Calculated properties

According to GFN1-xTB (tight binding), CSi<sub>3</sub> in No. 115 has a unit cell volume of 64.14 Å³ and a number of atoms in the cell of 4.